Computed values

| formula | symmetry | case | theory | remark | result |
|---|---|---|---|---|---|
| Mg₂Cd₃S₂Se₃ | Cm | - | PBEsol | - | harmonic average of the effective mass of holes over crystal directions 0.558 m_0; VRH shear modulus G 16.17 GPa; Hill-averaged Young's modulus 44.06 GPa; ν_VRH 0.362; vL (polycrystal) 4.115 km/s |
| Hf₃PdNi₂Al₃ | P-62m | cobalt at the nickel position, 25% Co-doped | PBEsol | - | electronic density of states near the Fermi level (within about 0.4 eV) 0.463 states/eV per atom |
| (10-10) Ba₃Mn₂WO₉ surface | P-3m1 | outermost layer a half layer of O, subsurface BaMnO, 2 O and BaWO | r2SCAN | - | shift of the outer O atoms toward the vacuum, relative to the slab midplane -0.06 Å |
| In4NSb3 | I222 | at 2 GPa | PBEsol | - | atomic volume 22.8 Å³/atom |
| Ti₇B₃ | C2/m | - | r2SCAN | - | atomic volume 13.4 Å³/atom |
| ScTaO4 | C2/c | electrons | r²SCAN+SOC | - | (S²σ/τ)_max at T = 300 K 13 ×10¹⁰ W/(m K² s); (S²σ/τ)_max at T = 600 K 35 ×10¹⁰ W/(m K² s); (S²σ/τ)_max at T = 900 K 47 ×10¹⁰ W/(m K² s) |
| SrB₂TeO₆ | R-3 | - | HSE06 | - | calculated minimum direct band gap 4.03 eV; calculated band-gap energy (incl. SOC) 3.91 eV; calculated direct band gap with SOC 3.91 eV |
| NaCd₂GaTe₄ | I-42m | - | r²SCAN+rVV10 | - | energy spacing of the two uppermost valence bands 0.15 eV |
| Cs₃Tl₂I₃Br₂ | I4/mmm | - | r²SCAN+rVV10 | - | electron density-of-states effective mass 0.49 m_0; conduction band effective density of states Nc at 300 K 8.6e+18 cm⁻³; energy separation between the two lowest conduction bands 0.29 eV; hole eff. mass 2.9 m_0; hole DOS mass mdh 5.6 m_0; NV (300 K) 3.3e+20 cm⁻³ |
| Ag2HgSiSe2S2 | C2 | - | HSE06+SOC | - | undoped electrical conductivity over relaxation time at 900 K 0.0030 ×10¹⁸ per Ω m s |
| Sr4In5Ge2 | P2/m | - | r2SCAN | - | second-order elastic constant C11 68.0 GPa; second-order elastic constant C12 19.6 GPa; second-order elastic constant C13 24.3 GPa; second-order elastic constant C22 66.2 GPa; second-order elastic constant C23 20.9 GPa; second-order elastic constant C33 74.4 GPa |
| RbNpCl₅ | C2/c | - | r²SCAN+rVV10 | - | ΔE_hull 45 meV atom⁻¹; cohesive energy 4.00 eV per atom; density 3.87 g cm⁻³; formation enthalpy with spin-orbit coupling -2.234 eV per atom |
| NbNiB | Cmcm | - | r2SCAN | - | ε″ (interband, 0.5 eV) 44; ε″ (interband, 0.75 eV) 40; ε″ (interband, 1 eV) 38; ε″ (interband, 1.25 eV) 37; ε″ (interband, 1.5 eV) 32; ε″ (interband, 2 eV) 26 |
| diamond (C) | - | magnesium on a lattice site adjacent to a carbon self-interstitial | HSE06 | Mg_C–C_i(0) has rearranged away from the named sites | complex binding energy (isolated defects minus complex) for neutral pair from neutral constituents 4.95 eV |
| PdAgZn14 | P4/mmm | - | r2SCAN | - | EFG Vzz (Pd) -1.17 ×10²¹ V/m²; EFG asymmetry parameter η at the Pd site 0.00; size of the Pd NMR quadrupolar coupling CQ 18.7 MHz; highest zero-field quadrupole resonance frequency of the Pd nuclei 5.60 MHz; EFG Vzz (Ag) -1.09 ×10²¹ V/m²; EFG asymmetry parameter η at the Ag site 0.00 |
| Sc₂BiAsO₆ | R3m | - | PBEsol | - | atomic volume 14.5 Å³/atom |
| HfRh₃Ga₂ | P-3m1 | - | r2SCAN | - | CIELAB lightness L* 72; CIE 1976 a* coordinate 0.00; b* coordinate in CIELAB colour space 4; CIELAB chroma C* 4 |
| CeAmZr₂O₇ | Imma | - | r²SCAN+U | - | electron density-of-states effective mass 9.7 m_0; conduction band effective density of states Nc at 300 K 7.5e+20 cm⁻³; energy separation to the next conduction band of the same spin 0.00 eV; separation between the spin-up and spin-down conduction band minima 1.33 eV; hole eff. mass 23 m_0; hole DOS mass mdh 10 m_0 |
| ZrV₂S₅ | P2₁/m | - | r²SCAN+rVV10 | - | atomic volume 19.4 Å³/atom |
| K₂TcF₆ | P-3m1 | - | r2SCAN | - | rms vibrational amplitude of potassium in the c direction at 298 K 0.144 Å; root-mean-square displacement of potassium perpendicular to the c axis at 298 K 0.136 Å; rms vibrational amplitude of technetium in the c direction at 298 K 0.112 Å; root-mean-square displacement of technetium perpendicular to the c axis at 298 K 0.096 Å; rms vibrational amplitude of fluorine in the c direction at 298 K 0.151 Å; root-mean-square displacement of fluorine perpendicular to the c axis at 298 K 0.148 Å |
| (111) ScWO₄ surface | Cmmm | outermost layer 2 O, subsurface ScW | r²SCAN+U | - | shift of the outer O atoms toward the vacuum, relative to the slab midplane -0.05 Å |
| LiMnH₃ | Pmmn | - | r2SCAN | - | 3d-projected electron count per Mn site in the occupied bands 5.8; normalized first moment of the occupied Mn 3d projected density of states about EF -3.19 eV; 1s-projected electron count per H site in the occupied bands 1.3; normalized first moment of the occupied H 1s projected density of states about EF -6.26 eV |
| NbRh₂Al₅ | Cm | - | PBEsol | - | heat of formation -0.51 eV per atom |
| CaCu₂Al | R-3m | - | r2SCAN | - | ρ(300 K) for 8 nm × 8 nm wire (r2SCAN, SOC-corrected where applicable) 10.6 micro-ohm cm; r2SCAN Drude scattering time τ of electrons at 300 K, including any SOC correction 17.6 fs; ρph(77 K) from Ziman's formula (r2SCAN, with any SOC correction) 1.03 micro-ohm cm; bare plasma frequency from the r2SCAN functional, after any correction for spin-orbit effects 6.49 eV; relative increase in electron-phonon resistivity with temperature at 300 K in r²SCAN (spin-orbit correction included, if any) 0.366 % per K; ρ_max/ρ_min over directions (r2SCAN, SOC-corrected where applicable) 4.84 |
| Rh₂CoAl₃ | P-3m1 | - | r2SCAN | - | phonon-limited in-plane resistivity ρab at 300 K 4.284 micro-ohm cm; c-axis electron-phonon resistivity at 300 K 4.219 micro-ohm cm; electron-phonon coupling strength λ 0.092; mean free path le of conduction electrons at 300 K 60.64 nm |
| CuPSe | Pnma | - | r²SCAN+SOC | The undoped crystal's own electrons and holes change the coefficient by 10 μV/K or more up to 10²¹ per cm³ at 300 K, up to 10²¹ at 600 K and up to 10²¹ at 900 K, and the second set's often at heavier doping and lower temperature too. Those values, of which some even have their sign reversed, hang on the overlap, and on giving electrons and holes the same relaxation time. r2SCAN can close a real gap | intrinsic carrier concentration at 300 K 2.8e+20 cm⁻³; intrinsic carrier concentration at 600 K 4.1e+20 cm⁻³; intrinsic carrier concentration at 900 K 5.6e+20 cm⁻³ |
| NaInSnSb | R-3m | - | r²SCAN+rVV10 | - | atomic volume 31.9 Å³/atom |
| Hf₂ZrNi₄As₄ | Pm | 600 K | r2SCAN | metallic, and in good metals electrons carry most of the heat; the lattice part leaves out scattering by electrons, so may be too high | lattice thermal conductivity along the a axis within a single 100 nm grain 1.2 W/m·K; phonon thermal conductivity in the b direction inside one 100 nm grain 2.1 W/m·K; lattice thermal conductivity along the c axis within a single 100 nm grain 1.7 W/m·K |
| Y4Ru3Zn | P4/mmm | - | r2SCAN | - | K0 104 GPa |
| Ba₃Sr₂Al₅Sn | P-6m2 | - | r2SCAN | - | ε″ (interband, 3 eV) 13; ε″ (interband, 5 eV) 4.2 |
| Ca₃Rh₈In | R3m | - | r2SCAN | - | ε″ (interband, 0.5 eV) 89; ε″ (interband, 0.75 eV) 67; ε″ (interband, 1 eV) 49; ε″ (interband, 1.25 eV) 53; ε″ (interband, 1.5 eV) 40; ε″ (interband, 2 eV) 21 |
| BeCd₂Zn₅Se₈ | R3m | - | r2SCAN | - | lowest zone-centre optic mode frequency (negative when imaginary) 21.66 1/cm |